Task: estimate the r²SCAN result for K2NiRh2Se6 [C2/m].
Answer: NN Ni–Se separation 2.42 Å, NN Rh–Se separation 2.50 Å and NN K–Se separation 3.26 Å

Q: What does r2SCAN+U give for the barium copper zinc fluoride BaCuZn<sub>2</sub>F<sub>8</sub> [P-1]?
A: The NN Cu–F separation is 1.90 Å, the NN Zn–F separation is 1.91 Å and the NN Ba–F separation is 2.61 Å.

Q: What does r²SCAN give for the sodium barium palladium hydride NaBaPdH<sub>3</sub> [P6<sub>3</sub>/mmc]?
A: The NN Pd–H separation is 1.73 Å, the NN Na–H separation is 2.33 Å and the NN Ba–Pd separation is 3.03 Å.

Q: What does r²SCAN give for the calcium nickel tantalum nitride CaNiTa<sub>2</sub>N<sub>4</sub> [Cmcm]?
A: The NN Ni–N separation is 1.92 Å, the NN Ta–N separation is 2.09 Å and the NN Ca–N separation is 2.32 Å.

Task: estimate the r²SCAN result for CaYGa<sub>3</sub> intermetallic [Cmcm].
Answer: NN Ga–Ga separation 2.42 Å, NN Ca–Ga separation 3.08 Å and NN Y–Ga separation 3.20 Å

Q: What does r2SCAN+rVV10 give for the lithium barium telluride LiBaTe<sub>2</sub> [P4/nmm]?
A: The NN Li–Te separation is 2.82 Å, the NN Te–Te separation is 3.32 Å and the NN Ba–Te separation is 3.47 Å.

Task: estimate the r²SCAN result for La2NiGa12 [P4/nbm].
Answer: NN Ga–Ga separation 2.47 Å, NN Ni–Ga separation 2.49 Å and NN La–Ga separation 3.19 Å

Task: estimate the r²SCAN result for Li<sub>2</sub>ZrGeO [P4/mmm].
Answer: NN Li–O separation 1.96 Å, NN Zr–O separation 2.18 Å and NN Zr–Ge separation 2.78 Å